Simulation summary

HSE gives orthorhombic La6BO6N3 (Cmcm) an optical dielectric constant of 4.75, a refractive index of 2.18, a birefringence Δn of 0.030, a below-gap reflectance of 0.138 and an α_el of 33.4 Å³ per formula unit.
r²SCAN gives monoclinic V3WO10 (Pm) an atomic volume of 12.5 Å³ per atom.
HSE06 + spin-orbit coupling predicts that holes in the valence band of orthorhombic KCuZrSe3 (Cmcm) has a thermoelectric power at 600 K and a carrier density of 1e+18 cm⁻³ of 542 uV/K, a thermoelectric power at 600 K and a carrier density of 1e+19 cm⁻³ of 345 uV/K, a thermoelectric power at 600 K and a carrier density of 1e+20 cm⁻³ of 158 uV/K and a thermoelectric power at 600 K and a carrier density of 1e+21 cm⁻³ of 54 uV/K.
r2SCAN+rVV10 predicts that monoclinic Mn2TaSe6 (C2/m) has an elastic modulus c46 of 13.7 GPa.